First-principles data

orthorhombic Rh2ZrGe [Cmcm]; r2SCAN; E_hull 65 meV/atom; cohesion energy 5.97 eV per atom; DOS at EF 0.51 per eV per atom; bare Sommerfeld coefficient 4.84 mJ/(mol K²); mass per unit volume 9.58 g/cm³
tetragonal LaPdPtIn2 [P4/nmm]; r2SCAN; E_hull 56 meV/atom; cohesion energy 4.54 eV per atom; DOS at EF 0.64 per eV per atom; bare Sommerfeld coefficient 7.55 mJ/(mol K²); mass per unit volume 9.74 g/cm³; formation energy with SOC -0.827 eV per atom